lanthanum silver zinc germanide (La2AgZn4Ge3) (space group P-4m2, no. 115) | DFT (r2SCAN) | C11 135 GPa | C12 48.5 GPa | C13 62.8 GPa | C33 130 GPa | C44 46.4 GPa | C66 43.1 GPa
bismuth palladium selenide (BiPdSe) (space group F-43m, no. 216) | DFT (r2SCAN) | DOS at E_F with SOC 0.34 per eV per atom
Ca5CdPb3 intermetallic (space group P63/mcm, no. 193) | DFT (r2SCAN) | electronic density of states at the Fermi level N(E_F) 0.67 per eV per atom
HfZrRh4 intermetallic (space group F-43m, no. 216) | hybrid DFT (HSE06) | softest optical mode frequency at q = 0 (negative if unstable) -109.9 cm⁻¹
InCuGe2O6 (space group R3, no. 146) | DFT-PBEsol (remark: without LO-TO splitting) | top zone-centre optical mode 643 cm⁻¹
La6CoIn intermetallic (space group C2/m, no. 12) | DFT (r2SCAN) | d_NN(La–Co) 2.51 Å | d_NN(La–In) 3.49 Å
hafnium ruthenium palladium phosphide (Hf2RuPdP2) (space group P-4m2, no. 115) | hybrid DFT (HSE06) (remark: doubtful) | average electron effective mass 0.29 m_e
AgBiOSe (space group P4/nmm), -3% biaxial strain in the (110) plane | DFT (r2SCAN) | softest optical mode frequency at q = 0 (negative if unstable) 29.54 cm⁻¹
Hf2ON2 (space group P1, no. 1) | DFT (r2SCAN) | C24 0.1 GPa | C25 1.6 GPa | C26 -8.6 GPa | C34 1.8 GPa | C35 1.8 GPa | C36 5.3 GPa
IrNb electrode on amorphous ZrO2 | r2SCAN with HSE06 band edges (remark: a learned potential made the glass; doubtful) | p-type barrier height 3.702 eV
VNi6Rh intermetallic (space group Amm2, no. 38) | DFT (r2SCAN) | V 3d PDOS at E_F (states/eV/V atom) 0.91 | Ni 3d PDOS at E_F (states/eV/Ni atom) 1.26 | Rh 4d PDOS at E_F (states/eV/Rh atom) 0.78
calcium titanium nickel arsenide (Ca2TiNi3As4) (space group C222, no. 21), lead substituting for arsenic (Pb_As) (site 3 of 3), 1/12 substitution | DFT (r2SCAN) (remark: doubtful: the average over energy may be far from the value at the Fermi level itself, and can even change the other way) | average DOS within approximately ±0.4 eV of the Fermi level 0.444 states/eV per atom